Calculated properties

| Formula | Space group | Functional | Result |
|---|---|---|---|
| tetragonal H₄HfPu | P4/mmm, #123 | r²SCAN | E_hull 21 meV per atom; cohesive energy per atom 3.72 eV atom⁻¹; density of states at the Fermi level 0.25 per eV per atom; Sommerfeld parameter γ from the bare DOS at E_F 3.54 mJ/(mol K²); density ρ 11.42 g/cm³; DFT+SOC formation energy -0.560 eV atom⁻¹ |
| Ti5Mn4Pd | P4/mmm | r²SCAN | E_hull 0.0 meV per atom; cohesive energy per atom 4.29 eV atom⁻¹; density of states at the Fermi level 0.48 per eV per atom; Sommerfeld parameter γ from the bare DOS at E_F 11.2 mJ/(mol K²); density ρ 6.77 g/cm³ |